DFT results

formula  space group  theory  result
tetragonal Li2IrPdN  #123  r2SCAN  energy above the convex hull 20 meV atom⁻¹; crystal binding energy relative to isolated atoms 4.19 eV/atom; DOS at the Fermi level 0.26 per eV per atom; bare linear specific-heat coefficient γb 3.05 mJ/(mol K²); theoretical density 9.02 g cm⁻³; formation energy per atom including spin-orbit coupling -0.354 eV/atom
tetragonal Mg2NiIr3Ge4  #115  r2SCAN  energy above the convex hull 109 meV atom⁻¹; crystal binding energy relative to isolated atoms 4.84 eV/atom; DOS at the Fermi level 0.41 per eV per atom; bare linear specific-heat coefficient γb 9.6 mJ/(mol K²); theoretical density 9.88 g cm⁻³; formation energy per atom including spin-orbit coupling -0.335 eV/atom
rhombohedral Cu8AuSe6  #148  r2SCAN  energy above the convex hull 86 meV atom⁻¹; crystal binding energy relative to isolated atoms 3.41 eV/atom; DOS at the Fermi level 0.45 per eV per atom; bare linear specific-heat coefficient γb 16.1 mJ/(mol K²); theoretical density 7.18 g cm⁻³; formation energy per atom including spin-orbit coupling -0.094 eV/atom
tetragonal Ba2Zn4Ga3Sn  #115  r2SCAN  energy above the convex hull 63 meV atom⁻¹; crystal binding energy relative to isolated atoms 2.56 eV/atom; DOS at the Fermi level 0.41 per eV per atom; bare linear specific-heat coefficient γb 9.7 mJ/(mol K²); theoretical density 6.30 g cm⁻³; formation energy per atom including spin-orbit coupling -0.391 eV/atom
hexagonal CaPd2Zn9  #191  r2SCAN  energy above the convex hull 122 meV atom⁻¹; crystal binding energy relative to isolated atoms 2.21 eV/atom; DOS at the Fermi level 0.33 per eV per atom; bare linear specific-heat coefficient γb 9.2 mJ/(mol K²); theoretical density 7.32 g cm⁻³
Sc11Si10  I4/mmm  r2SCAN  energy above the convex hull 51 meV atom⁻¹; crystal binding energy relative to isolated atoms 5.14 eV/atom; DOS at the Fermi level 0.60 per eV per atom; bare linear specific-heat coefficient γb 29.4 mJ/(mol K²); theoretical density 3.33 g cm⁻³
rhombohedral Sc3Pd2Zn7  #166  r2SCAN  energy above the convex hull 54 meV atom⁻¹; crystal binding energy relative to isolated atoms 3.01 eV/atom; DOS at the Fermi level 0.63 per eV per atom; bare linear specific-heat coefficient γb 17.6 mJ/(mol K²); theoretical density 6.85 g cm⁻³
orthorhombic Sc2PdSi3  #69  r2SCAN  energy above the convex hull 40 meV atom⁻¹; crystal binding energy relative to isolated atoms 5.16 eV/atom; DOS at the Fermi level 0.45 per eV per atom; bare linear specific-heat coefficient γb 6.42 mJ/(mol K²); theoretical density 4.51 g cm⁻³
Rh4Ge3As  Pm  r2SCAN  energy above the convex hull 0.0 meV atom⁻¹; crystal binding energy relative to isolated atoms 5.12 eV/atom; DOS at the Fermi level 0.27 per eV per atom; bare linear specific-heat coefficient γb 5.12 mJ/(mol K²); theoretical density 9.61 g cm⁻³
trigonal SrAu2ZnGa2  #164  r2SCAN  energy above the convex hull 62 meV atom⁻¹; crystal binding energy relative to isolated atoms 3.13 eV/atom; DOS at the Fermi level 0.31 per eV per atom; bare linear specific-heat coefficient γb 4.38 mJ/(mol K²); theoretical density 9.17 g cm⁻³; formation energy per atom including spin-orbit coupling -0.508 eV/atom
orthorhombic NbWSi  #62  r2SCAN  energy above the convex hull 26 meV atom⁻¹; crystal binding energy relative to isolated atoms 6.79 eV/atom; DOS at the Fermi level 0.56 per eV per atom; bare linear specific-heat coefficient γb 3.96 mJ/(mol K²); theoretical density 10.86 g cm⁻³; formation energy per atom including spin-orbit coupling -0.429 eV/atom
orthorhombic Sr2Cu9Al  #65  r2SCAN  energy above the convex hull 23 meV atom⁻¹; crystal binding energy relative to isolated atoms 3.61 eV/atom; DOS at the Fermi level 0.45 per eV per atom; bare linear specific-heat coefficient γb 12.7 mJ/(mol K²); theoretical density 6.68 g cm⁻³
tetragonal Ca2Pd5In  #139  r2SCAN  energy above the convex hull 62 meV atom⁻¹; crystal binding energy relative to isolated atoms 4.02 eV/atom; DOS at the Fermi level 0.22 per eV per atom; bare linear specific-heat coefficient γb 4.24 mJ/(mol K²); theoretical density 8.49 g cm⁻³
tetragonal BaSc2P2  #139  r2SCAN+rVV10  energy above the convex hull 91 meV atom⁻¹; crystal binding energy relative to isolated atoms 4.84 eV/atom; DOS at the Fermi level 0.40 per eV per atom; bare linear specific-heat coefficient γb 4.70 mJ/(mol K²); theoretical density 3.83 g cm⁻³
Sr2Tc2Si2C  C2/m  r2SCAN  energy above the convex hull 0.0 meV atom⁻¹; crystal binding energy relative to isolated atoms 5.16 eV/atom; DOS at the Fermi level 0.57 per eV per atom; bare linear specific-heat coefficient γb 9.45 mJ/(mol K²); theoretical density 5.11 g cm⁻³
V4Cr2Si3C3  C2/c  r2SCAN  energy above the convex hull 80 meV atom⁻¹; crystal binding energy relative to isolated atoms 5.63 eV/atom; DOS at the Fermi level 0.54 per eV per atom; bare linear specific-heat coefficient γb 15.4 mJ/(mol K²); theoretical density 5.40 g cm⁻³